Compound	Space group	System	Method	Result
Zr2Nb2C3	C2/m	Nb 3d core level, reference: niobium, in space group 229	r²SCAN	binding energy EB (EF = 0) 203.36 eV; BE shift 1.06 eV; initial-state contribution to the core-level shift 0.96 eV; final-state contribution to the CLS 0.10 eV
Cu2HgSnS4	I-42m	Cu 2p core level, reference: copper, in space group 225	r²SCAN	binding energy EB (EF = 0) 932.10 eV; BE shift -0.60 eV; initial-state contribution to the core-level shift -1.23 eV; final-state contribution to the CLS 0.64 eV
ordered InSb0.125As0.875	F-43m, cubic	As 3d core-level photoemission, reference: arsenic, in space group 166	r²SCAN	binding energy EB (EF = 0) 40.21 eV; BE shift -1.49 eV; initial-state contribution to the core-level shift -1.50 eV; final-state contribution to the CLS 0.01 eV
rock-salt niobium carbide	-	Nb 3d5/2 core-level photoemission	HSE	binding energy EB (EF = 0) 203.00 eV